Ag₂InBSe₄ in I4̄ was studied in r2SCANh, where its volume equals 23 Å³ per atom.

PBrCl₈ in Cm was studied in r2SCAN+D4, where its energy of formation equals -0.5 eV per atom.

Na₂TaIrSb₂ in P4̄m2 was studied in r2SCAN+rVV10, where its density equals 8.19 g/cm³, its energy above competing phases equals 260 meV/atom, its cohesive energy equals 4.24 eV/atom and its states at Fermi level equals 0.48 per eV per atom.

BaPdS₂ in Cmcm was studied in HSE, where its calculated least direct gap equals 1.19 eV.